Calculations on Mg2Si (Pnma) with r2SCAN yield a T_c assuming an effective Coulomb repulsion μ* of 0.10 of 0.00 K and a T_c assuming an effective Coulomb repulsion μ* of 0.16 of 0.00 K. With r2SCAN, we obtain for monoclinic lanthanum ruthenium silicide (LaRuSi2) (P2_1/m) a T_c assuming an effective Coulomb repulsion μ* of 0.10 of 3.1 K and a T_c assuming an effective Coulomb repulsion μ* of 0.16 of 1.1 K. Calculations on tetragonal yttrium nickel carbide (YNiC) (P4_2/mmc) with r2SCAN yield a T_c assuming an effective Coulomb repulsion μ* of 0.10 of 0.00 K and a T_c assuming an effective Coulomb repulsion μ* of 0.16 of 0.00 K. Calculations on tetragonal Cu-Ag-Au compound CuAgAu2 (P4/mmm) with PBEsol+SOC yield a T_c assuming an effective Coulomb repulsion μ* of 0.10 of 0.00 K and a T_c assuming an effective Coulomb repulsion μ* of 0.16 of 0.00 K. Calculations on trigonal zirconium germanide (Zr10Ge7) (P-31m) with r2SCAN yield a T_c assuming an effective Coulomb repulsion μ* of 0.10 of 0.19 K and a T_c assuming an effective Coulomb repulsion μ* of 0.16 of 0.00 K. With r2SCAN, we obtain for cubic lanthanum magnesium oxide (La3MgO) (Pm-3m) a T_c assuming an effective Coulomb repulsion μ* of 0.10 of 0.85 K and a T_c assuming an effective Coulomb repulsion μ* of 0.16 of 0.18 K. With r2SCAN, we obtain for BaRh2Sn2 (I4/mmm) a T_c assuming an effective Coulomb repulsion μ* of 0.10 of 0.00 K and a T_c assuming an effective Coulomb repulsion μ* of 0.16 of 0.00 K.